HfZr (space group No. 123) by r2SCAN+rVV10 => magnetic moment 0.00 μB per formula unit
Na2WTcO6 (space group P21/c) by r2SCAN+U => magnetic moment 0.00 μB per formula unit